Simulation summary

compound, symmetry, method, result
ScIr3B (scandium iridium boride), Pm-3m, PBE, volume of the unit cell 71.05 Å³; number of atoms in the cell 5
Bi2SSb2SeTe4, Cm, PBE+D3(BJ), cell volume 601.9 Å³; number of formula units Z 2